DFT results

crystal	functional	d_min (film–substrate) [Å]	interface dipole [eV]
P6/mmm LaCu2(0001) on P-3m1 La2O3(01-11)	r²SCAN+rVV10	1.96	1.54